CaPdCu2Ga4 (space group R-3m, No. 166) | DFT-r2SCAN | number of electrons in occupied 4p states per Ga atom: 2.4 | band center ε_4p − E_F of occupied Ga states: -3.39 eV
Tl2Pu2TeSe6 (space group C2/m, No. 12) | r2SCAN+rVV10 | number of electrons in occupied 6s states per Tl atom: 1.9 | barycentre of the filled part of the Tl 6s band referenced to the valence band edge E_v: -4.82 eV | number of electrons in occupied 6p states per Tl atom: 1.0 | number of electrons in occupied 6d states per Pu atom: 2.0 | number of electrons in occupied 5f states per Pu atom: 5.3 | barycentre of the filled part of the Pu 5f band referenced to the valence band edge E_v: -0.69 eV
SrZn7Al5 (space group Imm2, No. 44) | DFT-r2SCAN | number of electrons in occupied 3d states per Zn atom: 10 | band center ε_3d − E_F of occupied Zn states: -7.91 eV | number of electrons in occupied 3p states per Al atom: 2.9 | band center ε_3p − E_F of occupied Al states: -4.09 eV
Rb2Cu3NiF12 (space group C2, No. 5) | r2SCAN+U | number of electrons in occupied 4p states per Rb atom: 6.0 | barycentre of the filled part of the Rb 4p band referenced to the valence band edge E_v: -8.43 eV | number of electrons in occupied 3d states per Cu atom: 8.8 | barycentre of the filled part of the Cu 3d band referenced to the valence band edge E_v: -4.71 eV | number of electrons in occupied 3d states per Ni atom: 8.1 | barycentre of the filled part of the Ni 3d band referenced to the valence band edge E_v: -1.78 eV
Hf2Ti3Sb2 (space group C2/m, No. 12) | DFT-r2SCAN | number of electrons in occupied 5p states per Sb atom: 3.7 | band center ε_5p − E_F of occupied Sb states: -3.83 eV
NaFe4Sb12 (space group Im-3) | DFT-r2SCAN | number of electrons in occupied 3d states per Fe atom: 7.0 | band center ε_3d − E_F of occupied Fe states: -1.91 eV | number of electrons in occupied 5s states per Sb atom: 1.7 | band center ε_5s − E_F of occupied Sb states: -9.32 eV | number of electrons in occupied 5p states per Sb atom: 3.4 | band center ε_5p − E_F of occupied Sb states: -3.08 eV
CuAu5 (space group P-62m, No. 189) | DFT-r2SCAN | number of electrons in occupied 3d states per Cu atom: 9.8 | band center ε_3d − E_F of occupied Cu states: -2.26 eV | number of electrons in occupied 5d states per Au atom: 9.8 | band center ε_5d − E_F of occupied Au states: -4.39 eV
BaAuP (space group Cmcm, No. 63) | r2SCAN+rVV10 | number of electrons in occupied 5p states per Ba atom: 6.0 | band center ε_5p − E_F of occupied Ba states: -13.87 eV | number of electrons in occupied 5d states per Au atom: 9.7 | band center ε_5d − E_F of occupied Au states: -4.83 eV | number of electrons in occupied 3p states per P atom: 4.5 | band center ε_3p − E_F of occupied P states: -2.63 eV
La2PdAu3Sn2 (space group P3m1) | DFT-r2SCAN | number of electrons in occupied 5d states per La atom: 2.1 | band center ε_5d − E_F of occupied La states: -2.66 eV | number of electrons in occupied 4f states per La atom: 0.2 | band center ε_4f − E_F of occupied La states: -2.27 eV | number of electrons in occupied 4d states per Pd atom: 9.3 | band center ε_4d − E_F of occupied Pd states: -2.89 eV
CaAu2GaAl (space group I-4m2, No. 119) | DFT-r2SCAN | number of electrons in occupied 3p states per Al atom: 2.4 | band center ε_3p − E_F of occupied Al states: -3.69 eV
Sc4IrZn3 (space group P4/mmm) | DFT-r2SCAN | number of electrons in occupied 3d states per Sc atom: 2.1 | band center ε_3d − E_F of occupied Sc states: -1.90 eV | number of electrons in occupied 5d states per Ir atom: 8.1 | band center ε_5d − E_F of occupied Ir states: -2.89 eV | number of electrons in occupied 3d states per Zn atom: 9.9 | band center ε_3d − E_F of occupied Zn states: -7.29 eV
La5SbSe4 (space group I4/mmm, No. 139) | r2SCAN+rVV10 | number of electrons in occupied 5d states per La atom: 2.1 | number of electrons in occupied 4f states per La atom: 0.2 | band center ε_4f − E_F of occupied La states: -2.16 eV | number of electrons in occupied 5s states per Sb atom: 1.4 | band center ε_5s − E_F of occupied Sb states: -9.33 eV | number of electrons in occupied 5p states per Sb atom: 3.6
GdAg2O4 (space group C2/c, No. 15) | DFT-r2SCAN | number of electrons in occupied 4d states per Ag atom: 9.2 | barycentre of the filled part of the Ag 4d band referenced to the valence band edge E_v: -4.48 eV | number of electrons in occupied 5d states per Gd atom: 1.1 | barycentre of the filled part of the Gd 5d band referenced to the valence band edge E_v: -3.67 eV | number of electrons in occupied 4f states per Gd atom: 7.1 | barycentre of the filled part of the Gd 4f band referenced to the valence band edge E_v: -3.31 eV
Pd6In5Ga (space group Cmmm, No. 65) | DFT-r2SCAN | number of electrons in occupied 4s states per Ga atom: 1.1 | band center ε_4s − E_F of occupied Ga states: -7.45 eV | number of electrons in occupied 4p states per Ga atom: 2.1 | band center ε_4p − E_F of occupied Ga states: -4.00 eV
BaCu2Sb3 (space group I4/mmm, No. 139) | r2SCAN+rVV10 | number of electrons in occupied 5p states per Ba atom: 6.0 | band center ε_5p − E_F of occupied Ba states: -13.79 eV | number of electrons in occupied 3d states per Cu atom: 9.8 | band center ε_3d − E_F of occupied Cu states: -3.17 eV | number of electrons in occupied 5s states per Sb atom: 1.8 | band center ε_5s − E_F of occupied Sb states: -9.64 eV
MgCoZn11 (space group C2/m, No. 12) | DFT-r2SCAN | number of electrons in occupied 3d states per Co atom: 8.3 | band center ε_3d − E_F of occupied Co states: -1.57 eV | number of electrons in occupied 3d states per Zn atom: 10 | band center ε_3d − E_F of occupied Zn states: -7.91 eV
EuPtGa (space group Pnma, No. 62) | DFT-r2SCAN | number of electrons in occupied 5d states per Eu atom: 1.8 | band center ε_5d − E_F of occupied Eu states: -3.12 eV | number of electrons in occupied 4f states per Eu atom: 6.8 | band center ε_4f − E_F of occupied Eu states: -0.39 eV | number of electrons in occupied 5d states per Pt atom: 9.0 | band center ε_5d − E_F of occupied Pt states: -3.38 eV
TaFe2Ir (space group P4/mmm, No. 123) | DFT-r2SCAN | number of electrons in occupied 5d states per Ta atom: 4.1 | band center ε_5d − E_F of occupied Ta states: -3.07 eV | number of electrons in occupied 3d states per Fe atom: 6.7 | band center ε_3d − E_F of occupied Fe states: -2.61 eV | number of electrons in occupied 5d states per Ir atom: 8.0 | band center ε_5d − E_F of occupied Ir states: -3.66 eV
La3SnO (space group C2/m, No. 12) | r2SCAN+rVV10 | number of electrons in occupied 5d states per La atom: 1.9 | band center ε_5d − E_F of occupied La states: -1.90 eV | number of electrons in occupied 4f states per La atom: 0.2 | band center ε_4f − E_F of occupied La states: -2.09 eV | number of electrons in occupied 5s states per Sn atom: 1.4 | band center ε_5s − E_F of occupied Sn states: -7.09 eV
ZrNbNiP (space group P21/m) | DFT-r2SCAN | number of electrons in occupied 4d states per Zr atom: 3.1 | band center ε_4d − E_F of occupied Zr states: -2.19 eV | number of electrons in occupied 4d states per Nb atom: 4.4 | band center ε_4d − E_F of occupied Nb states: -2.49 eV | number of electrons in occupied 3d states per Ni atom: 8.8 | band center ε_3d − E_F of occupied Ni states: -2.43 eV
Cr4Mn3 (space group I4/mmm) | DFT-r2SCAN | number of electrons in occupied 3d states per Cr atom: 5.1 | band center ε_3d − E_F of occupied Cr states: -2.65 eV | number of electrons in occupied 3d states per Mn atom: 5.5 | band center ε_3d − E_F of occupied Mn states: -3.50 eV
Li2Ag2MgF6 (space group C2/m, No. 12) | DFT-r2SCAN | number of electrons in occupied 4d states per Ag atom: 9.9 | barycentre of the filled part of the Ag 4d band referenced to the valence band edge E_v: -0.99 eV | number of electrons in occupied 2p states per F atom: 5.8 | barycentre of the filled part of the F 2p band referenced to the valence band edge E_v: -3.33 eV
La5Ru2Au2 (space group Cmce) | DFT-r2SCAN | number of electrons in occupied 5d states per La atom: 2.1 | band center ε_5d − E_F of occupied La states: -2.05 eV | number of electrons in occupied 4f states per La atom: 0.2 | band center ε_4f − E_F of occupied La states: -1.64 eV | number of electrons in occupied 4d states per Ru atom: 7.4 | band center ε_4d − E_F of occupied Ru states: -1.87 eV
WRhP2 (space group P6_3/mmc, No. 194) | DFT-r2SCAN | number of electrons in occupied 5d states per W atom: 5.2 | band center ε_5d − E_F of occupied W states: -3.64 eV | number of electrons in occupied 4d states per Rh atom: 8.2 | band center ε_4d − E_F of occupied Rh states: -3.44 eV | number of electrons in occupied 3p states per P atom: 3.5 | band center ε_3p − E_F of occupied P states: -5.10 eV
Ga5Sn (space group Cmmm) | DFT-r2SCAN | number of electrons in occupied 4s states per Ga atom: 1.3 | band center ε_4s − E_F of occupied Ga states: -5.19 eV | number of electrons in occupied 4p states per Ga atom: 1.8 | band center ε_4p − E_F of occupied Ga states: -4.30 eV | number of electrons in occupied 5s states per Sn atom: 1.4 | band center ε_5s − E_F of occupied Sn states: -6.47 eV
In7IrVO8 (space group F-43m) | DFT-r2SCAN | number of electrons in occupied 5s states per In atom: 0.9 | barycentre of the filled part of the In 5s band referenced to the valence band edge E_v: -5.25 eV | number of electrons in occupied 5p states per In atom: 1.1 | barycentre of the filled part of the In 5p band referenced to the valence band edge E_v: -4.18 eV | number of electrons in occupied 5d states per Ir atom: 8.2 | barycentre of the filled part of the Ir 5d band referenced to the valence band edge E_v: -2.41 eV
La2Ni3IrGe4 (space group P4mm, No. 99) | DFT-r2SCAN | number of electrons in occupied 5d states per Ir atom: 8.1 | band center ε_5d − E_F of occupied Ir states: -2.88 eV | number of electrons in occupied 4s states per Ge atom: 1.4 | band center ε_4s − E_F of occupied Ge states: -8.98 eV | number of electrons in occupied 4p states per Ge atom: 2.9 | band center ε_4p − E_F of occupied Ge states: -3.35 eV
Ra(OH)Br (space group Pnma, No. 62) | DFT-r2SCAN | number of electrons in occupied 2p states per O atom: 5.3 | barycentre of the filled part of the O 2p band referenced to the valence band edge E_v: -1.52 eV | number of electrons in occupied 1s states per H atom: 0.3 | barycentre of the filled part of the H 1s band referenced to the valence band edge E_v: -4.23 eV | number of electrons in occupied 4p states per Br atom: 5.8 | barycentre of the filled part of the Br 4p band referenced to the valence band edge E_v: -1.02 eV
SrMgZnSn2 (space group P4/nmm, No. 129) | DFT-r2SCAN | number of electrons in occupied 3d states per Zn atom: 10 | band center ε_3d − E_F of occupied Zn states: -7.84 eV | number of electrons in occupied 5s states per Sn atom: 1.7 | band center ε_5s − E_F of occupied Sn states: -7.43 eV | number of electrons in occupied 5p states per Sn atom: 3.9 | band center ε_5p − E_F of occupied Sn states: -2.44 eV
Y2Ru5ZnB2 (space group P4/mbm, No. 127) | DFT-r2SCAN | number of electrons in occupied 2p states per B atom: 2.4 | band center ε_2p − E_F of occupied B states: -3.60 eV
Sc2HfInC (space group P4/mmm) | DFT-r2SCAN | number of electrons in occupied 5p states per In atom: 2.8 | band center ε_5p − E_F of occupied In states: -2.17 eV | number of electrons in occupied 2p states per C atom: 3.5 | band center ε_2p − E_F of occupied C states: -3.15 eV
ordered Hf0.5Zr2.5In2 (space group P4/mmm, No. 123) | DFT-r2SCAN | number of electrons in occupied 5p states per In atom: 2.3 | band center ε_5p − E_F of occupied In states: -2.75 eV